Crystal, Symmetry, Functional, Result
MgSnP₂O₈, C2/m, DFT (r2SCAN), rms vibrational amplitude of magnesium along a single axis at T = 298 K 0.087 Å; rms vibrational amplitude of tin along a single axis at T = 298 K 0.062 Å; rms vibrational amplitude of phosphorus along a single axis at T = 298 K 0.062 Å; rms vibrational amplitude of oxygen along a single axis at T = 298 K 0.080 Å
perovskite ScYO₃, -, DFT (r2SCAN), rms vibrational amplitude of yttrium along a single axis at T = 298 K 0.073 Å; rms vibrational amplitude of scandium along a single axis at T = 298 K 0.063 Å; rms vibrational amplitude of oxygen along a single axis at T = 298 K 0.082 Å
Ga₂Sr₃As₄, C2/c, r2SCAN+rVV10, rms vibrational amplitude of strontium along a single axis at T = 298 K 0.110 Å; rms vibrational amplitude of gallium along a single axis at T = 298 K 0.096 Å; rms vibrational amplitude of arsenic along a single axis at T = 298 K 0.095 Å
Ba4Ir3O10, Cmce, DFT (r2SCAN), rms vibrational amplitude of barium along a single axis at T = 298 K 0.087 Å; rms vibrational amplitude of iridium along a single axis at T = 298 K 0.061 Å; rms vibrational amplitude of oxygen along a single axis at T = 298 K 0.102 Å